1. GaP3O9 (P21/c), (100) surface, ending in 2 O over Ga, from the bulk band edges: HSE06 CBM depth below vacuum 1.98 eV
2. MgTe (F-43m), (210) surface, ending in half a plane of Mg over Te, from the bulk band edges: HSE06 CBM depth below vacuum 3.26 eV
3. (010) orthorhombic InSc2N3 surface (Pmmn, #59), 9.1 Å thick layer: PBEsol CBM depth below vacuum 2.96 eV
4. (001) orthorhombic CuGd2RbS4 surface (Cmcm, #63), top layer RbCuS, then S, from the bulk band edges: HSE06 CBM depth below vacuum 2.72 eV
5. Ca2V2O7(O2) (C2/c), (11-1) surface, ending in Ca over 2 O, from the bulk band edges: r2SCAN CBM depth below vacuum 3.36 eV
6. wurtzite GaP (P63mc), (21-30) surface, ending in GaP over GaP, from the bulk band edges: HSE06 CBM depth below vacuum 3.41 eV; vs observed: GaP (cubic, F-43m): surface electron affinity 4 eV
7. SrMoSiO5 (C2/c), (11-1) surface, ending in O over Mo, from the bulk band edges: r2SCAN+U CBM depth below vacuum 2.86 eV
8. (001) orthorhombic MgSi2B12 surface (Pnma, #62), top layer MgB6, then Si, from the bulk band edges: HSE06 CBM depth below vacuum 2.98 eV